Calculated properties

Ir₈Fe₃ (C2/m, no. 12) by r2SCAN meta-GGA -> modulus of rigidity 163 GPa, Young's modulus E 415 GPa, lateral contraction ratio ν 0.27, ρ_calc 18.8 g/cm³, bulk modulus of elasticity 303 GPa, universal anisotropic index 0.46
ZnO, Zn vacancy hopping, ion charge: 2, path: the easiest by r2SCAN on a learned potential's paths -> activation energy for migration 0.94 eV
Ba₃Si₆O₉N₄ (P3, no. 143) by r2SCAN meta-GGA -> bulk modulus B_0 93 GPa
WNbTaHfC₄ (Cm, no. 8) by HSE06 hybrid DFT -> computed band gap 0.00 eV